First-principles data

| Crystal | Symmetry | System | Theory | Remark | Result |
|---|---|---|---|---|---|
| YCoRuB2 | No. 119 | - | r2SCAN | - | ε2 at 0.5 eV excluding the intraband (Drude) term 85; ε2 at 0.75 eV excluding the intraband (Drude) term 37; ε2 at 1 eV excluding the intraband (Drude) term 17; ε2 at 1.25 eV excluding the intraband (Drude) term 18; ε2 at 1.5 eV excluding the intraband (Drude) term 19; ε2 at 2 eV excluding the intraband (Drude) term 13 |
| NaUO2(BO3) | No. 57 | (100) slab, terminated by Na over O | r2SCAN | - | calculated surface gap 2.12 eV |
| Ba2YPt4Sn3 | P-4m2 | - | r2SCAN | - | formation energy -0.94 eV per atom |
| monoclinic W18O49 | - | - | r²SCAN+U | - | bulk modulus 190 GPa |
| RbK2OsO4 | No. 119 | - | r2SCAN | - | size of the spin moment per osmium atom with spin-orbit interaction included 0.32 μB |
| SrMgPdGa | R3m | - | r2SCAN | - | magnetization M 0.05 μB/atom |
| SrMgIn6 | P4/mmm | - | r2SCAN | - | mean Bader effective charge QB of Sr 1.38 e; mean Bader effective charge QB of Mg 1.46 e; mean Bader effective charge QB of In -0.47 e |
| La9Sb5O5 | P4/n | - | r²SCAN+rVV10 | - | maximum ρλ over the transport axes 101 ×10⁻¹⁶ Ω m² |
| HfMn10Si2 | Cmcm | - | r2SCAN | - | local magnetic moment on Hf -0.36 μB |
| hexagonal La2O3 | No. 164 | Sr incorporated on the La sublattice adjacent to N incorporated on the O sublattice | PBE0 | the host may rearrange around N_O–Sr_La(+1); the host may rearrange around N_O(+2) | pairing energy for (N_O-Sr_La)[+] from N_O[2+] + Sr_La[−] (positive if bound) 0.47 eV |
| MgSi10C10 | R3m | - | Boltzmann equation in r²SCAN | - | wave-like tunneling fraction of the lattice thermal conductivity at room temperature from the Boltzmann transport equation with r2SCAN 0.23 %; lattice thermal conductivity anisotropy κ_max/κ_min at room temperature (r2SCAN) 2.7; r2SCAN phonon thermal conductivity κph in the direction of poorest heat conduction at room temperature 50.55 W m⁻¹ K⁻¹; average frequency-normalised phonon broadening at room temperature at the r2SCAN level 0.2 %; average lattice thermal conductivity at room temperature from the Boltzmann transport equation with r2SCAN 109.25 W m⁻¹ K⁻¹ |
| CV2 | No. 164 | +1.2% [11-20] uniaxial strain | HSE06 | doubtful: the cells may differ in a second way, such as a distortion that only some of them made, so their differences needn't come from the stated change | lowest ω_opt(Γ) (< 0 if imaginary) 255.4 cm⁻¹ |